First-principles data

compound & space group & system & theory & remark & result & expt. \\
\hline
Ca$_{2}$Ga$_{3}$Ge (calcium gallium germanide) & #8 & - & PBEsol & - & lowest zone-center optical phonon frequency (negative if imaginary) 76.70 cm-1; λ 0.611; electronic mean free path ℓ at room temperature 4.339 nm & - \\
CaFe$_{2}$SiP & #107 & - & HSE06 & - & lowest zone-center optical phonon frequency (negative if imaginary) 203.4 cm-1 & - \\
RhCu$_{2}$ intermetallic & #12 & - & r2SCAN & - & lowest zone-center optical phonon frequency (negative if imaginary) 107.7 cm-1 & - \\
MgAl$_{2}$ZrO$_{6}$ (magnesium aluminum zirconium oxide) & #164 & - & PBEsol & - & lowest zone-center optical phonon frequency (negative if imaginary) 124.0 cm-1; mean clamped-ion dielectric constant 4.128; long-wavelength index of refraction (isotropic average) 2.032 & - \\
Sr$_{2}$Mg$_{2}$HfScAu$_{4}$ & #21 & - & HSE06 & - & lowest zone-center optical phonon frequency (negative if imaginary) 52.90 cm-1 & - \\
CrAu$_{4}$ intermetallic & #87 & - & HSE06 & not the ground state & lowest zone-center optical phonon frequency (negative if imaginary) 70.78 cm-1 & - \\
Cs$_{2}$LiRhF$_{6}$ (cesium lithium rhodium fluoride) & #164 & - & r²SCAN+D3(BJ) & - & lowest zone-center optical phonon frequency (negative if imaginary) 49.32 cm-1; mean clamped-ion dielectric constant 2.445; long-wavelength index of refraction (isotropic average) 1.564; n$_{e}$ − n$_{o}$ 0.022 & - \\
zinc blende aluminum arsenide & #216 & biaxially strained by -0.75% in the (001) plane & r2SCAN & - & lowest zone-center optical phonon frequency (negative if imaginary) 361.7 cm-1; κ$_{l}$,avg (300 K) 103.3 W/m·K; 300 K lattice thermal conductivity (LTC) transverse to the c axis 102.4 W/m·K; phonon thermal conductivity along the c-axis at room temperature 105.1 W/m·K; directionally averaged lattice thermal conductivity at room temperature without isotope scattering 103.3 W/m·K & unstrained AlAs (F-43m): thermal conductivity 84 W/(m K) (bulk, approximate value), thermal conductivity 0.8 W/(cm K) (300 K), thermal conductivity 0.91 W/(cm K) \\
KYLuF$_{7}$ (potassium yttrium lutetium fluoride) & #38 & - & PBEsol & - & lowest zone-center optical phonon frequency (negative if imaginary) 11.67 cm-1; mean clamped-ion dielectric constant 2.196; long-wavelength index of refraction (isotropic average) 1.482 & - \\
WAs2 & P63/mmc & - & AM05 & - & lowest zone-center optical phonon frequency (negative if imaginary) 47.93 cm-1 & - \\
Mg2Si & Fm-3m & -1.2% uniaxial strain along [001] & LDA & - & lowest zone-center optical phonon frequency (negative if imaginary) 272.9 cm-1 & - \\
orthorhombic copper zinc silicon sulfide & - & biaxially strained by -1.5% in the (001) plane & PBEsol & - & lowest zone-center optical phonon frequency (negative if imaginary) 62.51 cm-1; mean clamped-ion dielectric constant 7.743; long-wavelength index of refraction (isotropic average) 2.783 & - \\
ZnCdSe2 & Pmc21 & - & PET-OMat-S (machine-learned potential) & - & lowest zone-center optical phonon frequency (negative if imaginary) 37.30 cm-1 & - \\
Ga$_{3}$AlP$_{3}$Sb & #38 & constrained to the Ga$_{3}$AlAs$_{3}$Sb lattice & HSE06 & - & lowest zone-center optical phonon frequency (negative if imaginary) 66.27 cm-1 & - \\
Ti$_{2}$Mo$_{2}$S$_{5}$Te$_{3}$ & #156 & +2.25% strain along the [1$\bar{1}$00] axis, no transverse cell relaxation & r²SCAN+D3(BJ) & - & lowest zone-center optical phonon frequency (negative if imaginary) 15.10 cm-1 & - \\
Au4CuGa & Cmmm & - & HSE06 & doubtful: it relaxed to a cell whose proportions differ from the given one's by over 8% & lowest zone-center optical phonon frequency (negative if imaginary) 49.11 cm-1 & - \\
Hf$_{3}$Pb intermetallic & #221 & - & PET-OMat-S (machine-learned potential) & - & lowest zone-center optical phonon frequency (negative if imaginary) 99.33 cm-1 & - \\
WPt2 & Immm & +2% biaxial strain in the (001) plane & r2SCAN & - & lowest zone-center optical phonon frequency (negative if imaginary) 99.49 cm-1 & - \\
Cu$_{2}$CoCl$_{4}$ (copper cobalt chloride) & #121 & - & MACE-MPA-0 (machine-learned potential) & - & lowest zone-center optical phonon frequency (negative if imaginary) 47.37 cm-1 & - \\
MgLa$_{2}$GeO$_{6}$ & #148 & at 20 gigapascals & PBEsol & - & lowest zone-center optical phonon frequency (negative if imaginary) 38.10 cm-1 & - \\
SrZnO$_{2}$ (strontium zinc oxide) & #63 & - & SevenNet-l3i5+D3(BJ) (machine-learned potential) & - & lowest zone-center optical phonon frequency (negative if imaginary) -38.45 cm-1 & - \\
Nb2OsNiSn2 & I-42d & - & r2SCAN & - & lowest zone-center optical phonon frequency (negative if imaginary) 91.67 cm-1 & - \\
LaYGaSi (lanthanum yttrium gallium silicide) & #216 & - & PBEsol & - & lowest zone-center optical phonon frequency (negative if imaginary) 135.1 cm-1 & - \\
Ga7As4Sb3 & R3m & at 4 GPa & MACE-MPA-0 (machine-learned potential) & - & lowest zone-center optical phonon frequency (negative if imaginary) 27.23 cm-1 & - \\